Simulation summary

1. orthorhombic Ni1 Pd2 (Pnma): r2SCAN with spin–orbit coupling magnetic anisotropy energy 0.083 meV per magnetic atom, magnetic anisotropy field 1.8 T, magnetic hardness parameter 1.39, bound on the energy product 42 kJ/m³, spin magnetisation 0.46 T